- Ra2AcTaO6 (R-3): HSE calculated band gap 5.14 eV
- cubic perovskite YAlO<sub>3</sub> (Pm-3m, cubic): PBE0+D3(BJ) calculated band gap 5.10 eV
- S (R-3, rhombohedral): HSE calculated band gap 2.93 eV; vs experimental value: S (orthorhombic, Fddd): band gap 2.6 eV
- MgCoO<sub>2</sub> (Pmn2<sub>1</sub>, orthorhombic), (100) facet, 9.8 Å thick film: r²SCAN (remark: not the ground state) calculated band gap 0.95 eV
- TiMoO2(PO4)2 (C2/c): DD-r²SCANH with spin-orbit coupling calculated band gap 4.00 eV
- NaAuS<sub>2</sub> (C2/m, monoclinic): HSE calculated band gap 1.19 eV
- Sr<sub>2</sub>IrH<sub>5</sub> (P4/nmm, tetragonal): GGA-PBE calculated band gap 0.65 eV
- LuAlO<sub>3</sub> (R3c, rhombohedral): r²SCAN+rVV10 calculated band gap 6.05 eV